Computed values

crystal  space group  functional  result
In4GaP4As  No. 119  DFT-PBEsol  unit cell volume (20 atoms) 495.9 Å³; volume per atom 24.79 Å³
Y3Bi5O4  No. 5  DFT-PBEsol  unit cell volume 559.8 Å³; number of atoms in the cell 24; volume per atom 23.33 Å³
Ga2Al3P2As3  No. 44  DFT-PBEsol  conventional cell volume 435.8 Å³; number of atoms in the cell 20
LuMn5Bi6  P-31m  DFT (r2SCAN)  unit cell volume (Z = 1) 308.5 Å³
GdZrF7  No. 4  DFT (r2SCAN)  conventional cell volume 287.6 Å³; number of formula units Z 2
C7H4Cl2Se  P21/m  HSE06+D3(BJ)  unit cell volume 379.2 Å³; number of formula units Z 2
In3BP4  No. 160  PET-MAD-S 1.6 (machine-learned potential)  unit-cell volume (hexagonal axes) 531.9 Å³; number of formula units Z 3
CuSe2  Pnnm  DFT-PBEsol  conventional cell volume 113.6 Å³; number of formula units Z 2
In2Al3NAs4  No. 8  MACE-MPA-0 (machine-learned potential)  unit cell volume 451.7 Å³; number of formula units Z 2
Ba2YAgO4  No. 123  DFT (r2SCAN)  cell volume V (8 atoms) 161.4 Å³; volume per atom 20.17 Å³
TiGeO4  Cmmm  SCAN  cell volume V (Z = 2) 119.4 Å³
Bi2ZnB2O7 (bismuth zinc oxyborate)  No. 32  PBE0  volume of the conventional unit cell (Z = 4) 587.0 Å³